Calculations on spinel trihafnium tetranitride with r2SCAN yield an electrons per atom (filled shells, Hf 5d) of 1.9, a band centre from the valence band top (filled shells, Hf 5d) of -3.12 eV, an electrons per atom (filled shells, N 2p) of 4.2 and a band centre from the valence band top (filled shells, N 2p) of -2.46 eV.